{"formula": "orthorhombic Sn₂HfSiO₈", "sg": "Cmmm, orthorhombic", "xc": "r2SCAN", "unit-cell volume (Z = 2) [Å³]": 264.9}
{"formula": "Sn2GeN4", "sg": "Imma", "xc": "PBEsol", "unit-cell volume (28 atoms) [Å³]": 339.9}
{"formula": "tetragonal ordered Mg₀.₅Hg₀.₅Se", "sg": "I-42d, tetragonal", "xc": "r²SCAN+rVV10", "unit-cell volume [Å³]": 438.7, "number of atoms in the cell": 16}
{"formula": "Ir4Sb4TeS3", "sg": "R3", "xc": "HSE06", "unit-cell volume (hexagonal axes) [Å³]": 694.4, "number of formula units Z": 3}
{"formula": "cubic NaAuSe", "sg": "F-43m, cubic", "xc": "r2SCAN", "unit-cell volume (Z = 4) [Å³]": 266.0}
{"formula": "rhombohedral BiCuTe₂", "sg": "R3m, rhombohedral", "xc": "r2SCAN", "unit-cell volume (hexagonal axes, Z = 3) [Å³]": 364.0, "volume per atom [Å³]": 30.33}
{"formula": "orthorhombic ZrAgInAl", "sg": "Pmmm, orthorhombic", "xc": "PET-MAD-S 1.6 (machine-learned potential)", "unit-cell volume (Z = 1) [Å³]": 76.17}
{"formula": "tetragonal Cu₄BP", "sg": "P4/mmm, tetragonal", "xc": "r2SCAN", "unit-cell volume [Å³]": 71.48, "number of formula units Z": 1}
{"formula": "trigonal Na₂LiCa₃Mg₃Sb₂AsTe₃", "sg": "P31m, trigonal", "xc": "r2SCAN", "unit-cell volume [Å³]": 422.2, "number of atoms in the cell": 15}
{"formula": "tetragonal WCrO₆", "sg": "P4/nmm, tetragonal", "xc": "PBEsol", "unit-cell volume (16 atoms) [Å³]": 219.9, "volume per atom [Å³]": 13.74}
{"formula": "trigonal CsHgInCl₆", "sg": "P312, trigonal", "xc": "r²SCAN+D4", "unit-cell volume (9 atoms) [Å³]": 306.3, "volume per atom [Å³]": 34.04}
{"formula": "Zr2ZnSi2", "sg": "C2/m", "xc": "r2SCAN", "unit-cell volume (20 atoms) [Å³]": 337.4}
{"formula": "orthorhombic MgZnBeF₆", "sg": "Pna2₁, orthorhombic", "xc": "HSE06", "unit-cell volume [Å³]": 397.8, "number of atoms in the cell": 36}
{"formula": "hexagonal CrMnGeC", "sg": "P6₃mc, hexagonal", "xc": "PBE", "unit-cell volume (Z = 2) [Å³]": 89.20, "volume per atom [Å³]": 11.15}
{"formula": "rhombohedral Sr₉As₄S₁₅", "sg": "R3m, rhombohedral", "xc": "r²SCAN+rVV10", "unit-cell volume (hexagonal axes, Z = 3) [Å³]": 2155, "volume per atom [Å³]": 25.65}
{"formula": "tetragonal AlMo₄", "sg": "I4/m, tetragonal", "xc": "PBEsol", "unit-cell volume [Å³]": 151.5, "number of atoms in the cell": 10}
{"formula": "cubic Sn₆SiO₈", "sg": "F-43m, cubic", "xc": "r2SCAN", "unit-cell volume [Å³]": 1111, "number of formula units Z": 4}
{"formula": "hexagonal MgNi₂Sn", "sg": "P6₃/mmc, hexagonal", "xc": "r2SCAN", "unit-cell volume [Å³]": 118.7, "number of atoms in the cell": 8}
{"formula": "LuYMgS4", "sg": "Imma", "xc": "r2SCAN", "unit-cell volume (28 atoms) [Å³]": 673.7}
{"formula": "Al2AsSb", "sg": "P-4m2", "xc": "SevenNet-l3i5 (machine-learned potential)", "unit-cell volume (4 atoms) [Å³]": 108.9}
{"formula": "tetragonal NaCu₂VTe₄", "sg": "P-42m, tetragonal", "xc": "r2SCAN", "unit-cell volume (Z = 1) [Å³]": 261.3}
{"formula": "triclinic ZnIn₂S₂TeSe", "sg": "P1, triclinic", "xc": "PBEsol+U", "unit-cell volume (7 atoms) [Å³]": 184.6}
{"formula": "tetragonal MgNbPt₂", "sg": "P4/mmm, tetragonal", "xc": "SCAN+rVV10", "unit-cell volume [Å³]": 60.97, "number of atoms in the cell": 4}
{"formula": "tetragonal LiLaTi₂O₆", "sg": "I-42m, tetragonal", "xc": "r2SCAN", "unit-cell volume [Å³]": 226.1, "number of formula units Z": 2}